DFT results

- R3m BaTiO3(11-20) deposited on F-43m GaP(110): r2SCAN+rVV10 with HSE06 band edges E_v(BaTiO3) - E_v(GaP) -3.33 eV, E_c(BaTiO3) - E_c(GaP) -1.87 eV
- Ia-3 Sc2O3(110) deposited on P-4m2 Si3Ge(112) [diamond structure (110)]: r2SCAN+rVV10 with HSE06 band edges E_v(Sc2O3) - E_v(Si3Ge) -3.61 eV, E_c(Sc2O3) - E_c(Si3Ge) 1.25 eV
- F-43m CuI(110) deposited on P3m1 CuScS2(11-20): r2SCAN+rVV10 with HSE06 band edges E_v(CuI) - E_v(CuScS2) 0.83 eV, E_c(CuI) - E_c(CuScS2) 1.54 eV
- R-3m LaCuO2(01-12) on Fm-3m SrF2(110): r2SCAN+rVV10 with HSE06 band edges E_v(LaCuO2) - E_v(SrF2) 4.26 eV, E_c(LaCuO2) - E_c(SrF2) -1.00 eV
- R-3 BaSnF6(10-10) deposited on F-43m BN(100): r2SCAN+rVV10 with HSE06 band edges E_v(BaSnF6) - E_v(BN) -5.02 eV, E_c(BaSnF6) - E_c(BN) -3.06 eV
- Pm-3m BaSnO3(110) on Pnma LaScO3(001): r2SCAN+rVV10 with HSE06 band edges E_v(BaSnO3) - E_v(LaScO3) -0.47 eV, E_c(BaSnO3) - E_c(LaScO3) -3.73 eV
- Fm-3m KBr(100) deposited on I23 Bi12GeO20(100): r2SCAN+rVV10 with HSE06 band edges E_v(KBr) - E_v(Bi12GeO20) 0.120 eV, E_c(KBr) - E_c(Bi12GeO20) 2.27 eV
- Pbcm CaNb2O4(010) on P4/mbm KAlF4(102): r2SCAN+rVV10 with HSE06 band edges E_v(CaNb2O4) - E_v(KAlF4) 8.70 eV, E_c(CaNb2O4) - E_c(KAlF4) 1.10 eV